Crystal  Symmetry  Method  Remark  Result
Rb<sub>3</sub>Ag<sub>2</sub>PuCl<sub>9</sub>  C2/m  r²SCAN+U  -  magnetic moment per formula unit 4.00 μB
chalcopyrite LISe  -  r²SCAN  -  magnetic moment 0.00 μB per formula unit
hexagonal pentatitanium trisilicide  -  optB88-vdW  -  net magnetic moment 0.00 μB per formula unit
Ba(SeCN)<sub>2</sub>  C2/c  HSE06  -  total spin moment per formula unit 0.00 μB
LiAgF<sub>3</sub>  Im-3  r²SCAN  -  total magnetic moment per formula unit 0.5 μB
orthorhombic perovskite lanthanum manganese oxide  -  r²SCAN  -  magnetic moment 4.0 μB per formula unit
Sr2CaAl3  R-3m  r²SCAN  -  total spin moment 1.04 μB per formula unit
HfTaW<sub>3</sub>Re  R3m  PBEsol  -  net magnetic moment 0.00 μB/formula unit
FrAm<sub>2</sub>Cl<sub>8</sub>  C2/m  r²SCAN+rVV10  -  total magnetic moment per formula unit 11.0 μB
ZnCo3Fe7GeO16  Cm  r²SCAN+U  -  total magnetic moment per formula unit 23.00 μB
HfBi  Cmcm  vdW-DF-cx  -  net moment 0.00 μB/formula unit
BaLaBiNiO6  P1  r²SCAN+U  -  magnetic moment 0.00 μB/formula unit
YO(NO<sub>3</sub>) (yttrium oxide nitrate)  Pmmn  r²SCAN+D4  -  net moment per formula unit 0.00 μB
PrNi<sub>2</sub>B<sub>2</sub>C  I4/mmm  r²SCAN  other calculations of this phase find no net moment  total magnetization 2.22 μB per formula unit
Sr5In2Se6  R-3m  r²SCAN  -  total magnetic moment 0.00 μB/formula unit
Cs<sub>2</sub>ZnF<sub>4</sub>  Cmcm  r²SCAN  -  net magnetic moment 0.00 μB per formula unit
LiAuAl2  Fm-3m  r²SCAN  -  total magnetic moment 0.00 μB per formula unit
Hf<sub>3</sub>Zr<sub>4</sub>Fe<sub>2</sub>  P-1  r²SCAN  -  net magnetic moment 0.00 μB per formula unit
CsCrO3Br  C2/m  r²SCAN+U  -  magnetic moment per formula unit 0.00 μB
Co<sub>7</sub>Ag  Fm-3m  r²SCAN  another spin order may be lower  total spin moment per formula unit 13.20 μB
Ti<sub>2</sub>ZrMoSe<sub>8</sub>  C2/m  r²SCAN  another spin order may be lower  net moment per formula unit 2.09 μB
FePt2Zn  P4/mmm  mBEEF  -  total magnetization 3.69 μB per formula unit
HfZrMoCo  P4mm  PBEsol  -  total magnetic moment per formula unit 0.23 μB
HfOsB  Pnma  PBE  -  magnetic moment 0.00 μB/formula unit